r2SCAN meta-GGA predicts that the (310) surface of Nd4Bi3 [I-43d] has a DFT-r2SCAN adsorption energy of atomic hydrogen of -1.053 eV, a DFT-r2SCAN CO adsorption energy of -3.12 eV and a difference in adsorption energy (H minus CO) at the r2SCAN level of 2.07 eV.
r2SCAN meta-GGA gives the (103) surface of tetragonal NdNi2Ge2 [I4/mmm, no. 139] a DFT-r2SCAN adsorption energy of atomic hydrogen of -0.14 eV, a DFT-r2SCAN adsorption energy of atomic sulfur of -1.69 eV and a r2SCAN adsorption energy of H relative to that of S of 1.55 eV.
r2SCAN meta-GGA gives Pd$_{6}$GaSb(112) surface [P4/mmm, no. 123] (slab: large) a DFT-r2SCAN adsorption energy of atomic hydrogen of -0.65 eV, a DFT-r2SCAN adsorption energy of atomic sulfur of -1.13 eV and a r2SCAN adsorption energy of H relative to that of S of 0.48 eV.
r2SCAN meta-GGA gives TlCu$_{2}$O$_{2}$(110) surface [Imma, no. 74] a DFT-r2SCAN adsorption energy of atomic hydrogen of -0.899 eV.